Task: estimate the HSE06 result for LiMn2O2(PO4)2 (P1).
Answer: computed band gap 2.6 eV

Task: estimate the r2SCAN result for Mn2PtAl (I-4m2).
Answer: absorption of a small sphere in water (400 to 700 nm) 12 μm²/μm³ and absorption of a small sphere in water (700 to 1350 nm) 3.8 μm²/μm³

Q: What does HSE06+BSE give for HfSiO4 (P63mc)?
A: The binding energy of the lowest direct exciton is 1.190 eV and the refractive index at 589 nm with excitons is 1.574.

Task: estimate the HSE06 result for Ba at the K position in K3Au3Sb2 (R-3m) (direct coordinates 0 0 0.42, Wyckoff symbol 6c) (remark: further charges may be stable).
Answer: transition level above valence band (+1/0) 1.38 eV and transition level below conduction band (+1/0) 0.01 eV

Q: What does r²SCAN+rVV10 give for a-Ge22Te5Se66S7 (remark: a learned potential made the glass; this method failed its lab check; its conductivities tend to be low)?
A: The Allen-Feldman thermal conductivity (100 K) is 0.120 W/(m K), the Allen-Feldman thermal conductivity (150 K) is 0.127 W/(m K), the Allen-Feldman thermal conductivity (200 K) is 0.130 W/(m K), the Allen-Feldman thermal conductivity (250 K) is 0.131 W/(m K), the Allen-Feldman thermal conductivity (400 K) is 0.133 W/(m K) and the Allen-Feldman thermal conductivity (500 K) is 0.134 W/(m K).

Task: estimate the HSE06 result for Mn2Sc2O7 (Fd-3m).
Answer: computed least direct gap 2.95 eV

Task: estimate the r2SCAN result for K3Li2AuF9 (C2/m).
Answer: nearest neighbours (Li–F) 1.82 Å, nearest neighbours (Au–F) 1.92 Å and nearest neighbours (K–F) 2.69 Å

Q: What does r²SCAN+U+rVV10 give for Mg3MnI8 (R-3m)?
A: The field gradient Vzz (Mg) is -0.008 ×10²¹ V/m², the field gradient's asymmetry (Mg) is 0.67, the quadrupole coupling size (Mg) is 0.039 MHz, the highest NQR line (Mg) is 0.011 MHz, the field gradient Vzz (Mn) is -0.027 ×10²¹ V/m² and the field gradient's asymmetry (Mn) is 0.34.

Task: estimate the r2SCAN result for Zr4CuGe (P4/mcc).
Answer: width of hyperbolic range 0.00 eV and mean interband ε2 from 800 to 2500 nm 44

Task: estimate the r²SCAN+rVV10 result for vacancy-ordered double perovskite Rb2PdBr6.
Answer: nearest neighbours (Pd–Br) 2.48 Å and nearest neighbours (Rb–Br) 3.65 Å

Q: What does HSE06 give for Sr2Mn3O8 (C2/m)?
A: The computed least direct gap is 3.37 eV.

Task: estimate the r2SCAN result for the 155Gd Mössbauer spectrum of CeGdCu2O2Te2 (P4mm).
Answer: isomer shift against a source in SmPd3 (Gd) 0.57 mm/s, quadrupole coupling (Gd) 8.08 mm/s, field gradient Vzz (Gd) 18.3 ×10²¹ V/m² and field gradient's asymmetry (Gd) 0.07